{"formula": "Y6FeIn2", "sg": "P-62m", "xc": "r²SCAN", "calculated E_g [eV]": 0.00}
{"formula": "Ba1 P2 Sn1", "sg": "I4̄2d", "xc": "r²SCAN+rVV10", "calculated E_g [eV]": 1.07}